DFT results

Experimentally, Cr (bcc, Im-3m) has a mean surface energy of 2.32 J/m² (best value, extrapolated to 0 K). With MACE-MPA-0 (machine-learned potential), we obtain for the (001) surface of Cr in Pm-3n (8.4 Å film) a surface energy of 3.07 J m⁻².
Calculations on a β-FeMoO₄(110) slab with r²SCAN+U+rVV10 yield a surface energy of 0.41 J m⁻².
Calculations on a KF(10-12) slab in P6₃/mmc with r²SCAN yield a surface energy of 0.36 J m⁻².
Calculations on the (0001) surface of rhombohedral BiAlO3 in R3c with r²SCAN yield a surface energy of 1.14 J m⁻².
Calculations on a Po(210) slab in Pm-3m (terminated by a half-occupied layer of Po, with Po beneath) with r²SCAN+rVV10 yield a surface energy of 0.41 J m⁻².
Calculations on the (10-10) surface of Mg2Pd3Sb in P-3m1 (7.8 Å film) with r²SCAN yield a surface energy of 1.06 J m⁻².
Calculations on the (11-20) surface of La3AgSnS7 in P63 (ending in half a plane of Ag2Sn2S2 over 2 S) with r²SCAN yield a surface energy of 0.81 J m⁻².
Calculations on the (110) surface of ZrNb3Mn8 in Cm with r²SCAN yield a surface energy of 2.22 J m⁻².